First-principles data

compound	space group	method	result
Mg3HgS2Br4	C2/m	DFT-HSE06	volume of the conventional unit cell 555.8 Å³; number of formula units Z 2; volume per atom 27.79 Å³
zinc indium tin nitride (ZnIn2SnN4)	I-4	DFT-PBEsol	unit cell volume 230.7 Å³; number of formula units Z 2; volume per atom 14.42 Å³
niobium(V) oxide	P-1	PET-OMAD-S (machine-learned potential)	cell volume V 97.53 Å³; number of formula units Z 1
intermetallic Mg2In5	C2/c	DFT-r2SCAN	conventional cell volume (Z = 4) 685.2 Å³
Ga3AlN3P	Pm	DFT-PBEsol	unit cell volume 104.3 Å³; number of formula units Z 1; volume per atom 13.04 Å³
MgHfO3	R32	PBEsol+U	volume of the conventional unit cell (hexagonal axes) 364.6 Å³; number of formula units Z 6; volume per atom 12.15 Å³
Ba3InO	Pm-3m	DFT-PBEsol	unit cell volume (5 atoms) 158.8 Å³
Ru3Os9B14H2	P3m1	DFT-r2SCAN	unit cell volume 263.8 Å³; number of formula units Z 1